Computed values

formula	method	remark	specific electrical resistance at 300 K (Kubo-Greenwood) [micro-ohm cm]
amorphous Ta38Ni26B22W14	DFT (r2SCAN)	a learned potential made the glass	179